First-principles data

| compound | symmetry | theory | remark | result |
|---|---|---|---|---|
| spinel Co3O4 | - | BLYP | in its own antiferromagnetic order | total magnetic moment per formula unit 0.00 μB |
| Ba5LaNi2O10 | Fmm2, orthorhombic | r2SCAN+U | the magnetic order is undecided | total magnetic moment 0.00 μB per formula unit |
| Ag2CoSiO4 | I-42m, tetragonal | HSE | another spin order may be lower | magnetic moment 3.00 μB per formula unit |
| OsPTe | P2_1/c, monoclinic | GGA-PBE | - | net moment 0.00 μB per formula unit |
| Na2Mo3Te3O16 | C2, monoclinic | r²SCAN | - | total spin moment 0.00 μB per formula unit |
| KZn4P3 | R-3m, rhombohedral | r2SCAN+rVV10 | - | net magnetic moment 0.00 μB/formula unit |
| CoB2O3F2 | R32, rhombohedral | r2SCAN+U+rVV10 | - | magnetic moment 0.00 μB per formula unit |
| TiRe4N3 | P-6m2, hexagonal | r²SCAN | - | total spin moment 0.00 μB/formula unit |